Formula; Symmetry; Functional; Result
β-Nb2C; -; MVS; electronic density of states near the Fermi level (within about 0.4 eV) 0.446 states/eV per atom
O8 P2 Pa1 Ra1; C2/c; r²SCAN; "electric field gradient (EFG) V_zz at radium nuclei -18.8 ×10²¹ V/m²; EFG asymmetry (Ra) 0.50; electric field gradient (EFG) V_zz at phosphorus nuclei -0.61 ×10²¹ V/m²; EFG asymmetry (P) 0.63"
CdIrF6; R-3; r²SCAN; μ_0M 0.10 T
Fe1 Mg2 O4; Fd-3m; r2SCAN+U; "absorption cross section per unit volume of a small sphere in water from 400 to 700 nm 3.1 μm²/μm³; absorption cross section per unit volume of a small sphere in water from 700 to 1350 nm 39 μm²/μm³"